Computed values

r2SCAN meta-GGA predicts that the (010) surface of alpha-FeP4 (P21/c) (ending in half a plane of Fe over 2 P, 2 P and Fe) has a filled surface states above valence top of 0.12 eV, an empty surface states below conduction bottom of 0.84 eV and a tensile surface stress averaged over directions of 1.1 N/m. r2SCAN meta-GGA gives lanthanum oxyorthosilicate (20-1) (C2/c) (top layer a half-occupied layer of O, then O) a filled surface states above valence top of 0.23 eV, an empty surface states below conduction bottom of 0.53 eV and a tensile surface stress averaged over directions of 0.8 N/m. r2SCAN+U predicts that La₂FeAlO₆ (10-11) (R-3) (top layer O, then a half-occupied layer of Al and LaO) has a filled surface states above valence top of 0.41 eV and a tensile surface stress averaged over directions of -0.2 N/m. r2SCAN+rVV10 predicts that the (100) surface of In2SeS2 (I41md) (ending in half a plane of S over In) has a filled surface states above valence top of 0.33 eV and a tensile surface stress averaged over directions of -0.1 N/m.